Task: estimate the r2SCAN+rVV10 result for a-Hf$_{25.9}$Al$_{14.6}$O$_{30.9}$N$_{28.5}$ (remark: a learned potential made the glass).
Answer: density ρ 8.088 g/cm³, Young's modulus (Y) 169.631 GPa, mean coordination of the cations 5.295, bond length averaged over all bonds 2.051 angstrom and energy of formation ΔE$_f$ -2.558 eV per atom

Task: estimate the DFT-r2SCAN result for Ba2AlSnAs (space group P21/m).
Answer: density ρ 4.509 g/cm³, average distance from each atom to its closest neighbor 2.779 angstrom, a-axis length 8.068 angstrom, cell parameter along the b axis 4.640 angstrom, unit cell dimension c 10.21 angstrom and cell angle beta (conventional cell) 107.4 degrees

Q: What does DFT-r2SCAN give for tetragonal Ra$_3$Er$_2$O$_5$Cl$_2$ (space group I4/mmm)?
A: The density ρ is 7.74 g/cm³ and the formation energy with respect to competing phases is -14 meV atom⁻¹.

Task: estimate the DFT-r2SCAN result for MnRh (space group Pm-3m).
Answer: density ρ 9.38 g/cm³, formation energy with respect to competing phases -91 meV atom⁻¹, E$_{coh}$ 4.75 eV per atom and density of states at the Fermi level 0.81 per eV per atom

Q: What does r2SCAN+rVV10 give for a-Ge$_{28.6}$Si$_{3.4}$La$_{1.7}$O$_{66.4}$ (remark: a learned potential made the glass)?
A: The density ρ is 3.84 g/cm³.

Task: estimate the r2SCAN+rVV10 result for monoclinic Si$_2$TeSe$_2$ (space group Cc).
Answer: density ρ 3.44 g/cm³, formation energy with respect to competing phases 280 meV atom⁻¹ and E$_{coh}$ 3.56 eV per atom

Q: What does a learned potential give for a-La$_{20.4}$Si$_{14.7}$Ta$_{2.6}$O$_{53.5}$N$_{8.7}$?
A: The density ρ is 5.254 g/cm³, the number density n is 67.296 atoms/nm³ and the average cation CN is 5.891.

Task: estimate the DFT-r2SCAN result for orthorhombic ordered NbPdGe$_{0.5}$Si$_{0.5}$ (space group Pmc2$_1$).
Answer: density ρ 8.936 g/cm³, average distance from each atom to its closest neighbor 2.510 angstrom, a-axis length 3.771 angstrom, cell parameter along the b axis 7.551 angstrom, unit cell dimension c 6.517 angstrom and average Nb-site bond length (13 nearest neighbors) 2.920 angstrom

Task: estimate the r2SCAN+rVV10 result for SrMg5Bi4 (space group P-3m1).
Answer: density ρ 5.86 g/cm³, formation energy with respect to competing phases 4 meV atom⁻¹ and E$_{coh}$ 2.65 eV per atom

Q: What does r2SCAN+U give for monoclinic Li$_4$FeSbO$_6$ (space group C2)?
A: The density ρ is 4.48 g/cm³ and the formation energy with respect to competing phases is -9 meV atom⁻¹.

Q: What does r2SCAN+rVV10 give for triclinic YZrAsS$_5$ (space group P1) (non-spin-polarized)?
A: The density ρ is 4.13 g/cm³ and the E$_{coh}$ is 5.01 eV per atom.

Q: What does r2SCAN+rVV10 give for amorphous Zr90La10 oxynitride with 50% N (remark: a learned potential made the glass)?
A: The density ρ is 5.671 g/cm³, the Young's modulus (Y) is 138.234 GPa, the mean coordination of the cations is 5.917, the bond length averaged over all bonds is 2.203 angstrom and the energy of formation ΔE$_f$ is -2.629 eV per atom.

Q: What does r2SCAN+rVV10 give for a-Si$_{13.8}$B$_{12.3}$Al$_{11.2}$O$_{62.8}$ (remark: a learned potential made the glass)?
A: The density ρ is 2.31 g/cm³.

Q: What does DFT-r2SCAN give for CaMg3Si4O12 (space group C2)?
A: The density ρ is 3.20 g/cm³, the formation energy with respect to competing phases is 16 meV atom⁻¹ and the E$_{coh}$ is 6.11 eV per atom.

Task: estimate the r2SCAN+U result for monoclinic Fe$_2$O(AsO$_4$) (space group C2/m).
Answer: density ρ 4.58 g/cm³ and formation energy with respect to competing phases 35 meV atom⁻¹

Q: What does r2SCAN+rVV10 give for a-GeAsSe (atomic ratio Ge:As:Se = 46:18:36) (remark: a learned potential made the glass)?
A: The density ρ is 4.78 g/cm³.

Q: What does r2SCAN+rVV10 give for hexagonal niobium phosphide Nb$_3$P$_4$ (space group P6$_3$/mmc)?
A: The density ρ is 5.78 g/cm³, the formation energy with respect to competing phases is 91 meV atom⁻¹, the E$_{coh}$ is 5.82 eV per atom and the density of states at the Fermi level is 0.38 per eV per atom.

Q: What does DFT-r2SCAN give for monoclinic ruthenium osmium silicide RuOsSi$_4$ (space group Cm)?
A: The density ρ is 7.96 g/cm³, the formation energy with respect to competing phases is 72 meV atom⁻¹ and the E$_{coh}$ is 5.95 eV per atom.

Q: What does DFT-r2SCAN give for PbCdSe2 (space group R3m)?
A: The density ρ is 5.911 g/cm³, the average distance from each atom to its closest neighbor is 2.750 angstrom, the a-axis length is 4.362 angstrom, the unit cell dimension c is 48.84 angstrom and the average Pb-site bond length (4 nearest neighbors) is 2.966 angstrom.

Q: What does DFT-r2SCAN give for tetragonal Ti-Mn-Co compound Ti$_5$Mn$_4$Co (space group P4/mmm)?
A: The density ρ is 6.40 g/cm³.

Task: estimate the DFT-r2SCAN result for monoclinic CuAuSe$_3$S (space group P2$_1$/m).
Answer: density ρ 6.75 g/cm³, formation energy with respect to competing phases 28 meV atom⁻¹ and E$_{coh}$ 3.09 eV per atom

Task: estimate the DFT-r2SCAN result for tetragonal lithium copper silicide Li$_4$CuSi (space group P4/mmm).
Answer: density ρ 1.748 g/cm³, average distance from each atom to its closest neighbor 2.620 angstrom, a-axis length 4.252 angstrom, unit cell dimension c 6.270 angstrom and average Li-site bond length (10 nearest neighbors) 2.887 angstrom

Task: estimate the r2SCAN+rVV10 result for a-Zr$_{27.3}$Al$_{7.3}$O$_{65.5}$ (remark: a learned potential made the glass).
Answer: density ρ 5.104 g/cm³, Young's modulus (Y) 149.744 GPa, mean coordination of the cations 6.077, bond length averaged over all bonds 2.076 angstrom and energy of formation ΔE$_f$ -3.573 eV per atom

Q: What does r2SCAN+rVV10 give for a-La$_{20.2}$Si$_{9.9}$Al$_8$O$_{62}$ (remark: a learned potential made the glass)?
A: The density ρ is 4.903 g/cm³, the Young's modulus (Y) is 83.106 GPa, the mean coordination of the cations is 5.705, the bond length averaged over all bonds is 2.238 angstrom and the energy of formation ΔE$_f$ is -3.487 eV per atom.